AlGa2 (I4/mmm) by PET-OMat-S (machine-learned potential) (remark: doubtful: the cell is unstable against strain in DFT) -> elastic constant C11 64.60 GPa, elastic constant C12 45.74 GPa, elastic constant C13 42.84 GPa, elastic constant C33 46.30 GPa, elastic constant C44 -26.55 GPa